* tetragonal Ti3Fe4Ga [#123]: r²SCAN net magnetization 0.5 μB/atom